Calculated properties

Q: What does r2SCAN give for La2Pt3AuAs4 (P-4m2)?
A: The energy above hull is 109 meV/atom, the cohesive energy is 4.93 eV/atom, the states at Fermi level is 0.30 per eV per atom, the unenhanced Sommerfeld coefficient is 7.0 mJ/(mol K²), the density is 11.16 g/cm³ and the formation energy with spin-orbit coupling is -0.938 eV/atom.

Task: estimate the LDA result for rock-salt SnTe (Fm-3m).
Answer: mean linear thermal expansion coefficient at 300 K 17.03 10⁻⁶/K, mean Grüneisen parameter at 300 K 2.024, heat capacity at constant pressure at 300 K 50.68 J/(mol K) and entropy at 298.15 K 98.44 J/(mol K)
In experiments on it, the linear thermal expansion coefficient is 20.8 10⁻⁶/K (300 K), the heat capacity is 12.422 cal/(mol K) (298 K) and the standard entropy is 100 J/(mol K) (298.15 K).

Q: What does r2SCAN give for Ni7Pt5 (C2/m)?
A: The energy above hull is 47 meV/atom, the cohesive energy is 5.15 eV/atom, the states at Fermi level is 0.83 per eV per atom, the unenhanced Sommerfeld coefficient is 23.5 mJ/(mol K²), the density is 14.91 g/cm³ and the formation energy with spin-orbit coupling is -0.066 eV/atom.

Q: What does r2SCAN give for CrNa2PuSe4 (P2/m)?
A: The energy above hull is 66 meV/atom, the cohesive energy is 3.76 eV/atom, the states at Fermi level is 0.12 per eV per atom, the unenhanced Sommerfeld coefficient is 2.16 mJ/(mol K²), the density is 5.70 g/cm³ and the formation energy with spin-orbit coupling is -1.379 eV/atom.

Task: estimate the r2SCAN result for Cr3Fe2V4 (P-3m1).
Answer: energy above hull 46 meV/atom, cohesive energy 4.29 eV/atom, states at Fermi level 0.71 per eV per atom, unenhanced Sommerfeld coefficient 15.12 mJ/(mol K²) and density 6.83 g/cm³

Q: What does r2SCAN give for IrAu3Zn6 (P21/m)?
A: The energy above hull is 47 meV/atom, the cohesive energy is 2.83 eV/atom, the states at Fermi level is 0.25 per eV per atom, the unenhanced Sommerfeld coefficient is 5.9 mJ/(mol K²), the density is 12.99 g/cm³ and the formation energy with spin-orbit coupling is -0.203 eV/atom.

Task: estimate the r2SCAN result for B2 AlRu.
Answer: heat capacity at constant pressure at 300 K 46.0 J/(mol K), specific heat at 300 K 0.359 J/(g K) and electrons part of heat capacity 1.0 J/(mol K)

Q: What does r2SCAN give for Au4Sb (I4/m)?
A: The energy above hull is 107 meV/atom, the cohesive energy is 3.16 eV/atom, the states at Fermi level is 0.26 per eV per atom, the unenhanced Sommerfeld coefficient is 3.10 mJ/(mol K²), the density is 15.88 g/cm³ and the formation energy with spin-orbit coupling is 0.101 eV/atom.